DFT results

* InSbO3 (R-3): r2SCAN+rVV10 unit-cell volume (hexagonal axes) 1440 Å³, number of formula units Z 18, volume per atom 16.00 Å³
* BaCaPt3Cu (R3m): SCAN+rVV10 unit-cell volume (hexagonal axes, 18 atoms) 338.2 Å³
* monoclinic CuLaSe$_2$ (P2$_1$/c): DFT-r2SCAN unit-cell volume 373.0 Å³, number of formula units Z 4
* orthorhombic Ga$_{10}$Mn$_2$HfSr (Pmmm): DFT-PBE unit-cell volume 252.0 Å³, number of atoms in the cell 14, volume per atom 18.00 Å³